First-principles data

## trigonal INiO6Rb (P312, no. 149), lattice fixed to that of KNiO6I
DFT-PBEsol results
bulk modulus B0: 77 GPa

## triclinic Cs4Fe2S5 (P-1, no. 2)
r2SCAN+rVV10 results
maximum spin moment within an atomic sphere: 3.45 μ_B

## tetragonal AgInMg2Te4 (I-42m, no. 121)
DFT-HSE06 results
electron Fermi-surface complexity factor calculated with the HSE06 hybrid functional: 0.9
me* (HSE06, lightest direction): 0.16 mₑ
effective mass m* of electrons along the axis of largest mass from the HSE06 hybrid functional: 0.19 mₑ
HSE06 minimum direct CB1–CB2 splitting near the CBM: 1.09 eV
assured electron complexity factor (HSE06): 0.9
assured electron density-of-states effective mass (HSE06): 0.16 mₑ

## triclinic C16H12N2O4PbS (P-1, no. 2)
r2SCAN+rVV10 results
C45: -3.6 GPa
C46: -2.3 GPa
C56: 2.8 GPa

## tetragonal BeCu2Se4Si (I-42m, no. 121), electrons
HSE06 + SOC results
Seebeck coefficient at 600 K and a carrier concentration of 1e+18 cm⁻³: -542 uV/K
Seebeck coefficient at 600 K and a carrier concentration of 1e+19 cm⁻³: -346 uV/K
Seebeck coefficient at 600 K and a carrier concentration of 1e+20 cm⁻³: -168 uV/K
Seebeck coefficient at 600 K and a carrier concentration of 1e+21 cm⁻³: -77 uV/K

## orthorhombic B2Mg3O6 (Pnnm, no. 58), point defect N_O, at (x, y, z) = (0.25, 0.68, 0), Wyckoff 4g
r2SCAN with HSE06 band edges results
ZPL (e⁻ capture at q = 0): 4.32 eV
Franck-Condon shift dFC for capture of an electron by a center of charge 0: 1.45 eV
mean phonon energy Eph for capture of an electron by the 0 charge state: 99 meV
lower bound on the Huang–Rhys factor S for electron capture in charge state 0: 14.6
classical barrier for nonradiative electron capture in the 0 charge state: 1.42 eV
emission peak energy for radiative electron capture in charge state 0: 2.87 eV

## orthorhombic Ca4GePd3 (Pmm2, no. 25)
DFT-r2SCAN results
volume-normalised absorption cross-section of a small spherical particle in water over 400–700 nm: 27 μm²/μm³
volume-normalised absorption cross-section of a small spherical particle in water over 700–1350 nm: 7.7 μm²/μm³

## cubic CoNb6Rh (Pm-3, no. 200)
DFT-r2SCAN results
reflectivity at 589 nm: 67.78 %
index of refraction n for 589 nm light: 3.770
k at 589 nm: 4.905
index of refraction n for 193 nm light: 1.477
k at 193 nm: 2.887